Calculated properties

Crystal  Space group  Functional  Remark  net spin moment [μ_B/atom]
Li4Ho3ScTe8  P3m1  r²SCAN+rVV10  4f moments left out  0.00